DFT results

Ni at the Mg position (Ni_Mg) in cubic ordered Mg0.75Cd0.25Te (space group P-43m, #215) was studied in r²SCAN+rVV10 with HSE06 band edges, where its photoluminescence linewidth at room temperature for recombination of a valence-band hole with the defect in charge state -1 equals 0.25 eV.